Simulation summary

Crystal  Symmetry  Functional  Result
KAuSe₂  No. 127  r2SCAN  ε_inf 7.45
BaB₃O₅(OH)  No. 4  r2SCAN  ε_inf 2.67; lowest optical phonon frequency at Γ 62 cm-1; highest phonon frequency at Γ with the non-analytical term correction 2968 cm-1